We ran r²SCAN+rVV10 on the cubic calcium fluoride (110)/cubic palladium(110) interface (remark: this method missed its lab check) and found that its cross-plane DC dielectric constant of the film is 6.92.